r2SCAN run on IrRh2In3, (010) film, about 13 Å thick ({110} on the underlying cubic axes), with Zn for the outermost In finished: calculated bandgap energy = 0.00 eV